When KCaTmBr$_{6}$ in No. 163 is calculated with r2SCAN+rVV10, the principal EFG component V$_{zz}$ at the K site is 0.00 ×10²¹ V/m², the principal EFG component V$_{zz}$ at the Ca site is 0.28 ×10²¹ V/m², the electric field gradient asymmetry η at the calcium nucleus is 0.00, the Ca NQCC (absolute value) is 0.281 MHz, the maximum calcium nuclear quadrupole resonance (NQR) frequency is 0.060 MHz and the principal EFG component V$_{zz}$ at the Br site is -8.24 ×10²¹ V/m².

When La$_{4}$P$_{3}$Se in No. 65 is calculated with r2SCAN+rVV10, the principal EFG component V$_{zz}$ at the Se site is -0.97 ×10²¹ V/m² and the electric field gradient asymmetry η at the selenium nucleus is 0.85.

When Y2Zr4Al3N3 in C2/c is calculated with r²SCAN, the principal EFG component V$_{zz}$ at the Y site is 5.12 ×10²¹ V/m² and the electric field gradient asymmetry η at the yttrium nucleus is 0.09.

We ran r2SCAN+rVV10 on K3OI in Pm-3m and found that its principal EFG component V$_{zz}$ at the K site is -8.79 ×10²¹ V/m², its electric field gradient asymmetry η at the potassium nucleus is 0.00, its K NQCC (absolute value) is 12.8 MHz, its maximum potassium nuclear quadrupole resonance (NQR) frequency is 6.41 MHz, its principal EFG component V$_{zz}$ at the O site is 0.00 ×10²¹ V/m² and its principal EFG component V$_{zz}$ at the I site is 0.00 ×10²¹ V/m².

When Li4(OH)3Cl in P21/m is calculated with r²SCAN, the principal EFG component V$_{zz}$ at the Cl site is 1.18 ×10²¹ V/m², the electric field gradient asymmetry η at the chlorine nucleus is 0.15, the Cl NQCC (absolute value) is 2.34 MHz and the maximum chlorine nuclear quadrupole resonance (NQR) frequency is 1.17 MHz.

We ran r2SCAN+U on KFeCr$_{2}$O$_{8}$ in No. 12 and found that its principal EFG component V$_{zz}$ at the K site is -2.26 ×10²¹ V/m², its electric field gradient asymmetry η at the potassium nucleus is 0.05, its K NQCC (absolute value) is 3.30 MHz, its maximum potassium nuclear quadrupole resonance (NQR) frequency is 1.65 MHz, its principal EFG component V$_{zz}$ at the Fe site is -0.37 ×10²¹ V/m² and its electric field gradient asymmetry η at the iron nucleus is 0.39.

We ran r²SCAN on YCoIrB$_{2}$ in No. 119 and found that its principal EFG component V$_{zz}$ at the Y site is -9.27 ×10²¹ V/m², its electric field gradient asymmetry η at the yttrium nucleus is 0.00 and its electric field gradient asymmetry η at the cobalt nucleus is 0.00.

When Pd$_{6}$SbAs$_{2}$ in No. 12 is calculated with r²SCAN, the principal EFG component V$_{zz}$ at the Sb site is -13.3 ×10²¹ V/m², the electric field gradient asymmetry η at the antimony nucleus is 0.42, the Sb NQCC (absolute value) is 175 MHz, the maximum antimony nuclear quadrupole resonance (NQR) frequency is 50.8 MHz, the principal EFG component V$_{zz}$ at the As site is -5.67 ×10²¹ V/m² and the electric field gradient asymmetry η at the arsenic nucleus is 0.90.

We ran r²SCAN on YCu$_{2}$As$_{2}$O$_{4}$Te$_{2}$ in No. 12 and found that its principal EFG component V$_{zz}$ at the As site is -26.6 ×10²¹ V/m², its electric field gradient asymmetry η at the arsenic nucleus is 0.64, its As NQCC (absolute value) is 200 MHz, its maximum arsenic nuclear quadrupole resonance (NQR) frequency is 107 MHz, its principal EFG component V$_{zz}$ at the O site is 8.11 ×10²¹ V/m² and its electric field gradient asymmetry η at the oxygen nucleus is 0.51.

When Li5Hg4Pb in P4/mmm is calculated with r²SCAN, the principal EFG component V$_{zz}$ at the Pb site is -11.5 ×10²¹ V/m² and the electric field gradient asymmetry η at the lead nucleus is 0.00.

We ran r²SCAN on Ba2Pd4Ga3Si in P-4m2 and found that its principal EFG component V$_{zz}$ at the Ba site is 2.79 ×10²¹ V/m², its electric field gradient asymmetry η at the barium nucleus is 0.89, its Ba NQCC (absolute value) is 15.9 MHz, its maximum barium nuclear quadrupole resonance (NQR) frequency is 8.94 MHz, its principal EFG component V$_{zz}$ at the Si site is -2.76 ×10²¹ V/m² and its electric field gradient asymmetry η at the silicon nucleus is 0.00.

We ran r²SCAN on Sc4Au5Zn in P4/mmm and found that its principal EFG component V$_{zz}$ at the Zn site is -1.76 ×10²¹ V/m², its electric field gradient asymmetry η at the zinc nucleus is 0.00, its Zn NQCC (absolute value) is 5.20 MHz and its maximum zinc nuclear quadrupole resonance (NQR) frequency is 1.56 MHz.